Simulation summary

With r2SCAN, quasi-harmonic to first order, at constant pressure, with the electrons' part, if any, we obtain for HgAl2SiSb4 in I-42m a heat capacity at constant pressure at 300 K by r2SCAN of 185.6 J/(mol K).

Calculations on Co2Al2Si in P-3m1 with PBEsol+DMFT yield an electronic heat capacity coefficient γ of 8.925 mJ/(mol K²).

Calculations on WMnFeZn in F-43m (with the lattice vectors of WMnFeAl) with PBEsol+DMFT yield an electronic heat capacity coefficient γ of 25.256 mJ/(mol K²).

Calculations on YTa2Ru2 in I4/mmm with DFT-r2SCAN yield an energy above hull of 79 meV/atom, a cohesive energy of 6.85 eV/atom, a states at Fermi level of 0.62 per eV per atom, an unenhanced Sommerfeld coefficient of 7.30 mJ/(mol K²), a density of 10.84 g/cm³ and a formation energy with spin-orbit coupling of -0.327 eV/atom.